First-principles data

Calculations on the (101) surface of HfTiO4 [I-4m2] (ending in O over Hf, from the bulk band edges) with r²SCAN yield a CBM depth below vacuum of 3.68 eV.
With r2SCAN+SOC, we obtain for InGaB2As4 [Amm2] an average volume per atom of 19.2 Å3/atom.